| Crystal | Symmetry | Functional | Mean electron mass [electron masses] |
|---|---|---|---|
| Pa2O3Br4 | C2/m, No. 12 | r²SCAN+rVV10 | 20.00 |